Simulation summary

Crystal & Space group & Functional & Resistivity times mean free path along worst axis [×10⁻¹⁶ Ω m²] \\
\hline
Mg5Pt & P-62m & r²SCAN & 11.5 \\
Ti$_{2}$RuB$_{2}$ & P4/mbm & r²SCAN & 46.8 \\